Calculations on LaVO3 in Pnma (gap: own, wavelength: 589, thickness: 500) with r²SCAN+U with independent particles and r²SCAN+U's gap, where absorption reaches 1 per μm (remark: by direct transitions alone, 0.08 eV above the indirect gap) yield a photon energy at α = 1 × 10⁴ cm⁻¹ of 1.25 eV.